DFT results

Within DFT (r2SCAN), an amorphous SiO2–HfO2 dielectric stack incorporating a layer of Tb–Mg–O with cation fractions of 75% Tb and 25% Mg (remark: a learned potential made the glass) is found to have a shift in threshold voltage of -0.389 V, a thickness increase of 2.32 Å and an energy per cation relative to the crystalline oxide of -0.027 eV.